Computed values

| Formula | Space group | Functional | Result |
|---|---|---|---|
| Ru(0001) deposited on orthorhombic perovskite-type CaSnO3(001) | - | r2SCAN+rVV10 with HSE06 band edges | electron barrier 0.675 eV |
| BaPuTi2O6 | Pmmm | r2SCAN+U | net magnetic moment 0.6 μB per atom |